Formula, Symmetry, System, Theory, Result
CaTaO2N, Pmc21, -, r2SCAN, density 7.23 g/cm³; energy above competing phases 1 meV/atom; cohesive energy 6.77 eV/atom
2H-tin disulfide, "P-3m1, #164", -, r²SCAN+rVV10, exfoliation energy 15.9 meV/Å²
tetragonal Lu-Al compound Lu3Al2, "P4/mbm, #127", -, r²SCAN+rVV10, volume 23.8 Å³ per atom
rhombohedral potassium copper arsenide K3Cu3As2, "R-3m, #166", -, r²SCAN+rVV10 with independent particles and HSE06's gap, electronic permittivity by independent particles 7.05; spread of the onset of absorption between polarisations 0.76 eV; limiting solar efficiency of a film 500 nm thick 21.0 %; absorption coefficient at 589 nm 2.20 per μm
tetragonal RbFeBr2F, "I4/mmm, #139", -, r2SCAN, calculated band gap 0.90 eV
orthorhombic NaMnSbO4, "Imma, #74", -, r²SCAN+U, energy of formation -1.83 eV per atom
orthorhombic tantalum osmium boride TaOsB, "Pmma, #51", -, PBE, net moment 0.00 μB per atom
triclinic niobium rhenium oxide NbReO6, "P1, #1", -, r²SCAN+U, calculated least direct gap 1.55 eV
triclinic K2Na2Se3S3, "P1, #1", -, r2SCAN, electronic permittivity 5.01
VO2F, C2, -, r²SCAN+rVV10, density 3.53 g/cm³; energy above competing phases 62 meV/atom; cohesive energy 5.49 eV/atom
orthorhombic ordered Sn0.5Si0.5O2, "Cmmm, #65", lattice fixed to that of TiSiO4, PBEsol, static permittivity 10.6
monoclinic tin zinc oxide Sn5ZnO6, "Pm, #6", "2D sheet, 1-layer", SevenNet-l3i5+D3(BJ) (machine-learned potential), cleavage energy 0.40 J/m²